| Formula | Space group | Theory | Remark | Total spin moment [μB/formula unit] |
|---|---|---|---|---|
| A15 Ti3Sb | - | GGA-PBE | - | 0.00 |
| orthorhombic Ba12Zn11PdZr2S28 | Fmm2 | HSEsol | - | 0.00 |
| monoclinic KBa3ZnTa3N8 | P21/c | r2SCAN meta-GGA | - | 0.00 |
| trigonal MnFe2Ni | P3m1 | r2SCAN meta-GGA | another spin order may be lower | 10.10 |
| rhombohedral Mn2HgC | R-3m | optB86b-vdW | another spin order may be lower | 4.54 |
| monoclinic RbBaNbO4 | P21/c | r2SCAN meta-GGA | - | 0.00 |
| tetragonal FeCoSn4 | I422 | WC | other calculations of this phase find no net moment | 0.83 |
| tetragonal PbCaVO4 | I4mm | GGA-PBE | another spin order may be lower | 0.89 |
| LuPd2Al | P63/mmc | r2SCAN meta-GGA | - | 0.00 |
| orthorhombic ZrFeAl | Amm2 | r2SCAN meta-GGA | - | 0.49 |
| cubic Laves phase LaRh2 | - | PBE0 | - | 0.00 |
| orthorhombic Ba4SiTeSe | I212121 | r2SCAN+rVV10 | - | 0.00 |